Simulation summary

[r²SCAN] tetragonal nickel rhodium platinum silicide (Ni₂RhPtSi₂) (P4mm): Fermi-level density of states g(E_F) in the presence of SOC = 0.36 per eV per atom, binding energy per atom relative to free atoms (SOC included) = 5.49 eV per atom
[HSE06] CoGa2GeO6 (C2/c): largest sphere-integrated Co moment magnitude = 2.61 μB
[BLYP] rhombohedral K₂MgC₂O₆ (R-3m), B at the C position, 1/8 substitution: computed largest E_g near the Fermi energy = 4.134 eV, computed energy of the lowest unoccupied state relative to the highest occupied state = 0.044 eV
[r²SCAN] Nd3NiAlS7 (P63), at 300 K: phonon thermal conductivity in the a direction inside one 100 nm grain = 1.0 W/mK, grain-interior phonon thermal conductivity parallel to b at 100 nm grain size = 1.0 W/mK, intragrain lattice thermal conductivity along c for a grain size of 100 nm = 1.7 W/mK
[r2SCAN+rVV10] PbCuCmSe3 (Cmcm): nearest-neighbour Cu–Se distance = 2.44 Å, Cm–Se nearest-neighbor distance = 2.89 Å, nearest-neighbour Pb–Se distance = 3.11 Å
[r²SCAN] orthorhombic intermetallic BaIr₂Ga₃ (Cmcm): bare conduction-electron plasma energy E_p = 3.34 eV, smallest principal value of unscreened ħω_p = 3.20 eV, lowest plasmon frequency = 12.21 eV, plasmonic quality factor −ε_1/ε_2 at 633 nm = 0.44, solar absorptance of an opaque sample = 43 %, luminous transmittance T_lum for a 10 nm thin film = 37 %
[r²SCAN] tetragonal CuB₂P₅ (I-42m): ΔE_f = -0.14 eV per atom
[r²SCAN] Ca2AgRuO6 (R3): net spin moment = 0.10 μ_B/atom
[r²SCAN] rhombohedral Mg₃InAsSe₃ (R3m): computed smallest direct band-gap energy E_g,dir = 1.37 eV
[r2SCAN+rVV10] monoclinic indium uranium tin telluride (In₂USnTe₄) (P2/m): bulk resistivity times mean free path along the axis where the product is largest = 87.9 ×10⁻¹⁶ Ω m²
[r²SCAN] tetragonal silver beryllium tin sulfide (Ag₂BeSnS₄) (I-4): computed smallest direct band-gap energy E_g,dir = 1.37 eV
[r²SCAN] eta-W₆Co₆C: site-resolved magnetic moment (W) = 0.03 μB
[HSE06] orthorhombic KNa₄GeAs₃ (Pnma): computed band gap = 1.09 eV
[GGA-PBEsol] Ca4P2ClI (R-3m): volume per atom = 26.6 A^3/atom
[r2SCAN+rVV10] dimorphite (As₄S₃) (Pnma): computed band gap = 2.12 eV
[r²SCAN] monoclinic strontium erbium ruthenium oxide (Sr₂ErRuO₆) (P2₁/c): average vibrational frequency of the strontium atoms = 126 cm-1, average vibrational frequency of the erbium atoms = 150 cm-1, average vibrational frequency of the ruthenium atoms = 272 cm-1, average vibrational frequency of the oxygen atoms = 396 cm-1
[r2SCAN+rVV10] monoclinic C₆H₁₀CdN₄O₈S₂ (P2₁/c): ΔE_f = -0.60 eV per atom
[r2SCAN + spin-orbit coupling] V3CrNi12 (P4/mmm): magnetic polarization J (spin only) = 0.36 T
[PBEsol0] KPd2H (Fd-3m): computed direct band gap = 2.100 eV
[PBEsol+DMFT] tetragonal magnesium copper tungsten nitride (MgCu₂WN₄) (I-42m), ε_[100] = +1.5%, uniaxial: largest paramagnetic-state d-shell local moment at long times = 0.025 μB, maximum equal-time d-shell moment = 0.489 μB, QP mass enhancement = 1.014
[r2SCAN+rVV10] orthorhombic SrAg₂SiTe₄ (I222): second-order elastic constant C44 = 13.9 GPa, second-order elastic constant C55 = 15.7 GPa, second-order elastic constant C66 = 16.4 GPa
[r2SCAN+rVV10] orthorhombic barium calcium zinc arsenide (BaCaZnAs₂) (Cmc2₁), absolute temperature 300 K: 50% quantile of the κ_L-weighted phonon frequency distribution = 43 cm-1, 90% quantile of the κ_L-weighted phonon frequency distribution = 128 cm-1
[r2SCAN+rVV10] triclinic rhenium technetium sulfide (ReTcS₄) (P-1): principal component of the electric field gradient at the rhenium site = 6.61 ×10²¹ V/m², η of the EFG at Re = 0.62, absolute value of eQV_zz/h at the rhenium nucleus = 310 MHz, position of the highest-frequency peak in the rhenium NQR spectrum = 87.4 MHz, principal component of the electric field gradient at the technetium site = 2.97 ×10²¹ V/m², η of the EFG at Tc = 0.54
[HSE06] monoclinic gallium telluride (Ga₂Te₃) (Cc): computed smallest direct band-gap energy E_g,dir = 1.58 eV